crystal, symmetry, case, theory, remark, result
Sr2ScAlS5, Cmc21, holes, r²SCAN+SOC, -, "S (600 K, doping 1e+18 cm⁻³) 686 μV/K; S (600 K, doping 1e+19 cm⁻³) 489 μV/K; S (600 K, doping 1e+20 cm⁻³) 297 μV/K; S (600 K, doping 1e+21 cm⁻³) 137 μV/K"
antiperovskite Sr3SnO, -, electrons, HSE06+SOC, -, "S (600 K, doping 1e+18 cm⁻³) -21 μV/K; S (600 K, doping 1e+19 cm⁻³) -114 μV/K; S (600 K, doping 1e+20 cm⁻³) -87 μV/K"
YBiV2O8, No. 119, electrons, r²SCAN+SOC, -, "S (600 K, doping 1e+18 cm⁻³) -759 μV/K; S (600 K, doping 1e+19 cm⁻³) -561 μV/K; S (600 K, doping 1e+20 cm⁻³) -363 μV/K; S (600 K, doping 1e+21 cm⁻³) -167 μV/K"
lutetium oxide iodide (LuOI), No. 129, electrons, HSE06+SOC, -, "S (600 K, doping 1e+18 cm⁻³) -720 μV/K; S (600 K, doping 1e+19 cm⁻³) -521 μV/K; S (600 K, doping 1e+20 cm⁻³) -322 μV/K; S (600 K, doping 1e+21 cm⁻³) -123 μV/K"
Mg2GeS4, No. 62, electrons, HSE06+SOC, -, "S (600 K, doping 1e+18 cm⁻³) -591 μV/K; S (600 K, doping 1e+19 cm⁻³) -394 μV/K; S (600 K, doping 1e+20 cm⁻³) -208 μV/K; S (600 K, doping 1e+21 cm⁻³) -63 μV/K"
BaPtGe, P213, holes, r²SCAN+SOC, "The undoped crystal's own electrons and holes change the coefficient by 10 μV/K or more up to 10²¹ per cm³ at 300 K, up to 10²¹ at 600 K and up to 10²¹ at 900 K, and the second set's often at heavier doping and lower temperature too. Those values hang on the overlap, and on giving electrons and holes the same relaxation time. HSE06 gives these bands no gap", "S (600 K, doping 1e+18 cm⁻³) 11 μV/K; S (600 K, doping 1e+19 cm⁻³) 11 μV/K; S (600 K, doping 1e+20 cm⁻³) 11 μV/K; S (600 K, doping 1e+21 cm⁻³) 12 μV/K"
Si2(CN2)N2, No. 41, electrons, r²SCAN+SOC, -, "S (600 K, doping 1e+18 cm⁻³) -673 μV/K; S (600 K, doping 1e+19 cm⁻³) -475 μV/K; S (600 K, doping 1e+20 cm⁻³) -281 μV/K; S (600 K, doping 1e+21 cm⁻³) -122 μV/K"
Li4Ba3Sb4, No. 71, electrons, r²SCAN+SOC, "The undoped crystal's own electrons and holes change the coefficient by 10 μV/K or more up to 10²⁰ per cm³ at 300 K, up to 10²⁰ at 600 K and up to 10²⁰ at 900 K, and the second set's often at heavier doping and lower temperature too. Those values, of which some even have their sign reversed, hang on the overlap, and on giving electrons and holes the same relaxation time. r2SCAN can close a real gap. HSE06 gives these bands a gap of 0.02 eV", "S (600 K, doping 1e+18 cm⁻³) 3 μV/K; S (600 K, doping 1e+19 cm⁻³) 0 μV/K; S (600 K, doping 1e+20 cm⁻³) -30 μV/K; S (600 K, doping 1e+21 cm⁻³) -22 μV/K"
SnSi2O6, No. 15, electrons, HSE06+SOC, -, "S (600 K, doping 1e+18 cm⁻³) -491 μV/K; S (600 K, doping 1e+19 cm⁻³) -296 μV/K; S (600 K, doping 1e+20 cm⁻³) -123 μV/K"
Mg(ClO3)2·2H2O, P21/c, holes, r²SCAN+SOC, -, "S (600 K, doping 1e+18 cm⁻³) 794 μV/K; S (600 K, doping 1e+19 cm⁻³) 596 μV/K; S (600 K, doping 1e+20 cm⁻³) 399 μV/K; S (600 K, doping 1e+21 cm⁻³) 212 μV/K"
SVPO (Ag2VO2(PO4)), No. 12, electrons, r²SCAN+SOC, "The electrons are so heavy that they may hop rather than move in bands, which the calculation assumes", "S (600 K, doping 1e+18 cm⁻³) -796 μV/K; S (600 K, doping 1e+19 cm⁻³) -598 μV/K; S (600 K, doping 1e+20 cm⁻³) -399 μV/K; S (600 K, doping 1e+21 cm⁻³) -197 μV/K"
W3Te2Se4, No. 187, electrons, HSE06+SOC, -, "S (600 K, doping 1e+18 cm⁻³) -590 μV/K; S (600 K, doping 1e+19 cm⁻³) -394 μV/K; S (600 K, doping 1e+20 cm⁻³) -203 μV/K; S (600 K, doping 1e+21 cm⁻³) -75 μV/K"
diantimony triselenide (Sb2Se3), No. 167, electrons, r²SCAN+SOC, "The undoped crystal's own electrons and holes change the coefficient by 10 μV/K or more up to 10¹⁹ per cm³ at 300 K, up to 10²⁰ at 600 K and up to 10²⁰ at 900 K, and the second set's often at heavier doping and lower temperature too. Those values hang on the gap, and on giving electrons and holes the same relaxation time. r2SCAN usually makes a gap too narrow. HSE06 gives these bands a gap of 0.30 eV", "S (600 K, doping 1e+18 cm⁻³) -49 μV/K; S (600 K, doping 1e+19 cm⁻³) -127 μV/K; S (600 K, doping 1e+20 cm⁻³) -216 μV/K; S (600 K, doping 1e+21 cm⁻³) -81 μV/K"
AsTe, No. 164, holes, r²SCAN+SOC, "The undoped crystal's own electrons and holes change the coefficient by 10 μV/K or more up to 10¹⁹ per cm³ at 300 K, up to 10²⁰ at 600 K and up to 10²⁰ at 900 K, and the second set's often at heavier doping and lower temperature too. Those values, of which some even have their sign reversed, hang on the overlap, and on giving electrons and holes the same relaxation time. r2SCAN can close a real gap", "S (600 K, doping 1e+20 cm⁻³) 57 μV/K"
rhombohedral perovskite barium cerium oxide, -, electrons, r²SCAN+SOC, "The electrons are so heavy that they may hop rather than move in bands, which the calculation assumes", "S (600 K, doping 1e+18 cm⁻³) -970 μV/K; S (600 K, doping 1e+19 cm⁻³) -772 μV/K; S (600 K, doping 1e+20 cm⁻³) -574 μV/K; S (600 K, doping 1e+21 cm⁻³) -380 μV/K"
Ca3Pb, No. 221, holes, r²SCAN+SOC, "The undoped crystal's own electrons and holes change the coefficient by 10 μV/K or more up to 10²⁰ per cm³ at 300 K, up to 10²¹ at 600 K and up to 10²¹ at 900 K, and the second set's often at heavier doping and lower temperature too. Those values, of which some even have their sign reversed, hang on the overlap, and on giving electrons and holes the same relaxation time. r2SCAN can close a real gap. HSE06 gives these bands no gap", "S (600 K, doping 1e+18 cm⁻³) -22 μV/K; S (600 K, doping 1e+19 cm⁻³) -22 μV/K; S (600 K, doping 1e+20 cm⁻³) -11 μV/K; S (600 K, doping 1e+21 cm⁻³) 66 μV/K"
Cd2Ge2AsP3, No. 5, holes, HSE06+SOC, -, "S (600 K, doping 1e+18 cm⁻³) 535 μV/K; S (600 K, doping 1e+19 cm⁻³) 345 μV/K; S (600 K, doping 1e+20 cm⁻³) 191 μV/K; S (600 K, doping 1e+21 cm⁻³) 87 μV/K"
Na2LiAlP2, No. 64, holes, HSE06+SOC, -, "S (600 K, doping 1e+18 cm⁻³) 716 μV/K; S (600 K, doping 1e+19 cm⁻³) 518 μV/K; S (600 K, doping 1e+20 cm⁻³) 321 μV/K; S (600 K, doping 1e+21 cm⁻³) 133 μV/K"
stillwellite-type barium borophosphate, -, electrons, r²SCAN+SOC, -, "S (600 K, doping 1e+18 cm⁻³) -493 μV/K; S (600 K, doping 1e+19 cm⁻³) -297 μV/K; S (600 K, doping 1e+20 cm⁻³) -123 μV/K"
PbTi3O7, No. 11, electrons, HSE06+SOC, -, "S (600 K, doping 1e+18 cm⁻³) -767 μV/K; S (600 K, doping 1e+19 cm⁻³) -569 μV/K; S (600 K, doping 1e+20 cm⁻³) -370 μV/K; S (600 K, doping 1e+21 cm⁻³) -174 μV/K"
barium hexafluoroantimonate (BaSb2F12), No. 2, holes, HSE06+SOC, "The holes are so heavy that they may hop rather than move in bands, which the calculation assumes", "S (600 K, doping 1e+18 cm⁻³) 879 μV/K; S (600 K, doping 1e+19 cm⁻³) 681 μV/K; S (600 K, doping 1e+20 cm⁻³) 483 μV/K; S (600 K, doping 1e+21 cm⁻³) 285 μV/K"
Sr6CaZr(BO3)6, R-3, holes, HSE06+SOC, "The holes are so heavy that they may hop rather than move in bands, which the calculation assumes", "S (600 K, doping 1e+18 cm⁻³) 812 μV/K; S (600 K, doping 1e+19 cm⁻³) 614 μV/K; S (600 K, doping 1e+20 cm⁻³) 416 μV/K; S (600 K, doping 1e+21 cm⁻³) 216 μV/K"
tetragonal Sr2CaWO6, -, holes, HSE06+SOC, -, "S (600 K, doping 1e+18 cm⁻³) 864 μV/K; S (600 K, doping 1e+19 cm⁻³) 666 μV/K; S (600 K, doping 1e+20 cm⁻³) 467 μV/K; S (600 K, doping 1e+21 cm⁻³) 269 μV/K"
zirconium pentatelluride (ZrTe5), No. 8, holes, HSE06+SOC, -, "S (600 K, doping 1e+18 cm⁻³) 171 μV/K; S (600 K, doping 1e+19 cm⁻³) 310 μV/K; S (600 K, doping 1e+20 cm⁻³) 146 μV/K; S (600 K, doping 1e+21 cm⁻³) 42 μV/K"
AuInSnS3, No. 63, electrons, HSE06+SOC, -, "S (600 K, doping 1e+18 cm⁻³) -626 μV/K; S (600 K, doping 1e+19 cm⁻³) -429 μV/K; S (600 K, doping 1e+20 cm⁻³) -236 μV/K; S (600 K, doping 1e+21 cm⁻³) -82 μV/K"
C4H7ClN2Na2O4S, No. 74, electrons, HSE06+SOC, -, "S (600 K, doping 1e+18 cm⁻³) -678 μV/K; S (600 K, doping 1e+19 cm⁻³) -480 μV/K; S (600 K, doping 1e+20 cm⁻³) -282 μV/K; S (600 K, doping 1e+21 cm⁻³) -91 μV/K"
Ba2HfO4, No. 139, holes, r²SCAN+SOC, -, "S (600 K, doping 1e+18 cm⁻³) 776 μV/K; S (600 K, doping 1e+19 cm⁻³) 577 μV/K; S (600 K, doping 1e+20 cm⁻³) 380 μV/K; S (600 K, doping 1e+21 cm⁻³) 188 μV/K"
SrMgNiH4, No. 198, electrons, HSE06+SOC, -, "S (600 K, doping 1e+18 cm⁻³) -766 μV/K; S (600 K, doping 1e+19 cm⁻³) -568 μV/K; S (600 K, doping 1e+20 cm⁻³) -370 μV/K; S (600 K, doping 1e+21 cm⁻³) -174 μV/K"
tetragonal SrTiO3, I4/mcm, holes, HSE06+SOC, -, "S (600 K, doping 1e+18 cm⁻³) 802 μV/K; S (600 K, doping 1e+19 cm⁻³) 604 μV/K; S (600 K, doping 1e+20 cm⁻³) 406 μV/K; S (600 K, doping 1e+21 cm⁻³) 214 μV/K"
PrRhGe3, No. 107, holes, DFT-HSE06, -, "S (600 K, doping 1e+18 cm⁻³) 0 μV/K; S (600 K, doping 1e+19 cm⁻³) 0 μV/K; S (600 K, doping 1e+20 cm⁻³) 0 μV/K; S (600 K, doping 1e+21 cm⁻³) 1 μV/K"
KLiTe, No. 129, electrons, HSE06+SOC, -, "S (600 K, doping 1e+18 cm⁻³) -410 μV/K; S (600 K, doping 1e+19 cm⁻³) -220 μV/K; S (600 K, doping 1e+20 cm⁻³) -77 μV/K"
double perovskite strontium aluminum tantalate, -, holes, r²SCAN+SOC, -, "S (600 K, doping 1e+18 cm⁻³) 801 μV/K; S (600 K, doping 1e+19 cm⁻³) 603 μV/K; S (600 K, doping 1e+20 cm⁻³) 405 μV/K; S (600 K, doping 1e+21 cm⁻³) 212 μV/K"